DFT results

[SG4] Ba2Au intermetallic in I41/amd, Ni incorporated on the Au sublattice (Ni_Au), 1 out of 8: density of states within about 0.4 eV of the Fermi level = 0.830 states/eV per atom